First-principles data

We ran r²SCAN shifted to the HSE06 gap on Y(HF)(BF4)2F (P21/m) and found that its refractive index at long wavelengths is 1.40, its electronic permittivity is 1.96, its refractive index at 589 nm is 1.40, its birefringence at long wavelengths is 0.009, its birefringence at 589 nm is 0.009 and its Abbe number is 130.